Simulation summary

NbZrS3Te (P3m1) was studied in vdW-DF2, where its volume of the conventional unit cell equals 155.0 Å³ and its number of formula units Z equals 1.